Calculations on Co2ZnO4 [Fd-3m, No. 227] with PBE+U yield a volume of the conventional unit cell (Z = 8) of 542.1 Å³.